First-principles data

Calculations on a-Sn<sub>0.78</sub>Ga<sub>0.13</sub>Zn<sub>0.09</sub>O<sub>1.85</sub> with r2SCAN+rVV10 (remark: a learned potential made the glass; this method failed its lab check; its conductivities tend to be low) yield a 600 K thermal conductivity by the Allen-Feldman (AF) method of 0.945 W/(m K).